Calculated properties

* rhombohedral La₂ZnNiO₆ (lanthanum zinc nickel oxide) (R3̄): r2SCAN+U n(Ni 3d) per atom summed over filled states 8.0, occupied Ni 3d band center relative to the valence band maximum -3.51 eV, n(O 2p) per atom summed over filled states 4.9, occupied O 2p band center relative to the valence band maximum -2.23 eV
* orthorhombic intermetallic NiCu₃ (Pnma): r2SCAN meta-GGA (remark: metallic, and in good metals electrons carry most of the heat) bulk/shear modulus ratio 2.82, v_l 5.33 km s⁻¹, transverse acoustic velocity 2.62 km s⁻¹, mean sound speed 2.94 km s⁻¹, T_Debye 392 K, κ_min 1.2 W/(m K)
* orthorhombic intermetallic PdInGa (Pnma): r2SCAN meta-GGA (remark: metallic, and in good metals electrons carry most of the heat) bulk/shear modulus ratio 3.60, v_l 3.97 km s⁻¹, transverse acoustic velocity 1.79 km s⁻¹, mean sound speed 2.02 km s⁻¹, T_Debye 230 K, κ_min 0.62 W/(m K)
* monoclinic YLiO₂: r2SCAN + spin-orbit coupling spin splitting ΔE_VB 0.00 meV, coefficient α of the SOC-induced valence-band spin splitting 0.00 eV Å, CB spin splitting 0.00 meV, k-linear conduction-band spin-splitting coefficient 0.00 eV Å
* orthorhombic La₃WC₃ (lanthanum tungsten carbide) (Cmcm): r2SCAN meta-GGA W-site V_zz 56.9 ×10²¹ V/m², asymmetry parameter of the electric field gradient at W 0.42
* rhombohedral Y₂ZnNiO₆ (yttrium zinc nickel oxide) (R3̄): r2SCAN+U elastic modulus c15 -21.3 GPa
* monoclinic C₈H₁₀Cl₂N₆Zn (C2/c): r2SCAN+rVV10 shifted to the HSE06 gap long-wavelength refractive index 1.80, optical dielectric constant 3.25, real part of the complex refractive index at 589 nm 1.88, birefringence Δn at long wavelengths 0.216, 589 nm birefringence 0.280, Abbe number 12
* orthorhombic BeZnS₂ (beryllium zinc sulfide) (Pna2₁), (100) slab, 12.4-Å-thick slab: HSE06 hybrid DFT computed E_g 4.31 eV
* monoclinic Rh₄SnAs₃ (rhodium tin arsenide) (Pm): r2SCAN meta-GGA ρλ product along the least favorable axis 43.8 ×10⁻¹⁶ Ω m²
* trigonal intermetallic Cd₃Ga₂ (P3̄m1): PET-OMat-S (machine-learned potential) (remark: without LO-TO splitting) highest Γ-point phonon frequency 121 cm⁻¹
* CuCoHfS4 (Imma): r2SCAN meta-GGA electron effective mass m_n* (density of states) 1.9 m_0, effective DOS N_c (T = 300 K) 6.5e+19 cm⁻³, energy separation between the two lowest conduction bands 0.00 eV, effective mass of a hole (m*_h) 0.95 m_0, m_h* (DOS) 2.0 m_0, effective DOS N_v (T = 300 K) 7e+19 cm⁻³
* luzonite-type Ga₀.₇₅Al₀.₂₅As: PBEsol on HSE06 bands + spin-orbit coupling spherically averaged electron mobility μ_n (300 K) 5284 cm² V⁻¹ s⁻¹, μ_p at 300 K (isotropic average) 322.1 cm² V⁻¹ s⁻¹